## BaTa on amorphous Al2O3
r²SCAN with HSE06 band edges results
remark: a learned potential made the glass; doubtful
hole barrier: 5.11 eV

## H4CdCN2OCl2 in P-1, P-for-O substitution, substituted fraction x = 1/4
revM06 results
remark: doubtful
computed widest gap near the Fermi level: 3.680 eV

## Ag2InAlSe4 (101) surface in I-4, Se-terminated, with In beneath, from the bulk band edges
HSE06 results
surface electron affinity: 4.6 eV

## C2/c Ta2O5(110) on I4/mmm BaO2(001)
r²SCAN+rVV10 with HSE06 band edges results
valence offset (film less substrate): -0.447 eV
conduction offset (film less substrate): 0.383 eV

## CsTl2LaCl6 in R3
r²SCAN+rVV10 results
nearest neighbours (La–Cl): 2.78 Å
nearest neighbours (Tl–Cl): 3.12 Å
nearest neighbours (Cs–Cl): 3.34 Å

## BaRu4Ge4 in I4/m
r²SCAN results
elastic constant (C11): 187 GPa
elastic constant (C12): 122 GPa
elastic constant (C13): 113 GPa
elastic constant (C33): 211 GPa
elastic constant (C44): 51.8 GPa
elastic constant (C66): 103 GPa

## BaAuP in I-4m2
optPBE-vdW results
density of states within about 0.4 eV of the Fermi level: 0.271 states/eV per atom

## Rb3BiSe3 in P213
r²SCAN+rVV10 results
bulk over shear modulus: 1.83
longitudinal sound speed: 2.34 km/s
transverse sound speed: 1.31 km/s
mean sound speed: 1.46 km/s
Debye temperature: 131 K
minimum lattice thermal conductivity: 0.25 W/(m K)

## In5Ga2N7 in R3m
SG4 results
bulk modulus: 144 GPa

## Cu6ZnSi in P-6m2
r²SCAN results
shear modulus: 51.5 GPa
Young's modulus: 139 GPa
Poisson ratio: 0.35
density: 8.41 g/cm³
hydrostatic bulk modulus: 159 GPa
universal anisotropy index: 0.40

## MgP2 in P43212, Mg vacancy
r²SCAN with HSE06 band edges results
remark: further charges may be stable
zero phonon line (hole capture at charge -2): 1.30 eV
relaxation energy (hole capture at charge -2): 0.13 eV
mean phonon energy (hole capture at charge -2): 32 meV
lower bound on the Huang Rhys factor (hole capture at charge -2): 4.2
emission peak if radiative (hole capture at charge -2): 1.17 eV

## BiRuSe in P21/c
r²SCAN + SOC results
remark: The undoped crystal's own electrons and holes change the coefficient by 10 μV/K or more up to 10¹⁹ per cm³ at 600 K and up to 10²⁰ at 900 K, and the second set's often at heavier doping and lower temperature too. Those values, of which some even have their sign reversed, hang on the gap, and on giving electrons and holes the same relaxation time. r2SCAN usually makes a gap too narrow. HSE06 gives these bands a gap of 0.80 eV
undoped Seebeck coefficient (300 K): -8 μV/K
undoped Seebeck coefficient (600 K): -110 μV/K
undoped Seebeck coefficient (900 K): -144 μV/K